When ZnMo<sub>2</sub>O<sub>7</sub> (P1) (temperature: 300) is calculated with self-consistent phonons (a learned potential corrected by r2SCAN, on DFT's structure as the potential relaxed it when warm), the lowest static frequency in the superlattice at 300 K by SCPH in a potential corrected to r2SCAN is 40 cm⁻¹, the static frequency of the softest mode that doubles the cell at 300 K by SCPH in a potential corrected to r2SCAN is 45 cm⁻¹, the static frequency of the lowest optical mode at Γ at 300 K by SCPH in a potential corrected to r2SCAN is 111 cm⁻¹, the static frequency of the lowest optical mode at Γ, if it's polar, at 300 K by SCPH in a potential corrected to r2SCAN is 111 cm⁻¹, the anharmonicity σ, with zero-point motion, at 300 K by SCPH in a potential corrected to r2SCAN is 0.23 and the volume at 300 K by SCPH in a potential corrected to r2SCAN is 13.07 Å³ per atom.